Calculated properties

With r²SCAN with HSE06 band edges, we obtain for interstitial O in AgPO3 [P21/c] (remark: further charges may be stable) a unpaired electrons (charge 0) of 0.00, a unpaired electrons (charge -1) of 1 and a unpaired electrons (charge -2) of 0.00.